compound & symmetry & method & real part of the dielectric function at 633 nm & Im(ε) at 633 nm \\
\hline
Y3Sc3ReTe2 & No. 189 & r²SCAN & 1.5 & 18 \\
YPtCuSi2 & No. 129 & r²SCAN & -0.59 & 12 \\
ZrVRu2 & No. 225 & r²SCAN & 12 & 36 \\
BaMo2H8 & No. 8 & r²SCAN & 2.3 & 7.9 \\
Ti3CrCo2 & No. 123 & r²SCAN & 16 & 20 \\
La8MgCu2 & No. 12 & r²SCAN & -13 & 22 \\
Mg2Ni3Rh & P63/mmc & r²SCAN & -5.7 & 22 \\
Sr2RhAu3Ga4 & No. 115 & r²SCAN & -12 & 16 \\
Ba2PdAg3Sb4 & No. 115 & r2SCAN+rVV10 & 4.0 & 5.9 \\
Ca2Y3S6 & No. 12 & r²SCAN & 3.6 & 0.26 \\
Ti5Ru6Al & No. 71 & r²SCAN & 20 & 33 \\
Ti2TaW & Imma & r²SCAN & -1.9 & 18 \\
Ta4BSe5 & No. 12 & r²SCAN & 12 & 16 \\
Y4CuAg2Al & No. 166 & r²SCAN & -1.1 & 12 \\
ErNi4P2 & P42/mnm & r²SCAN & -3.5 & 14 \\
YZrTaN3 & No. 11 & r²SCAN & 3.0 & 8.3 \\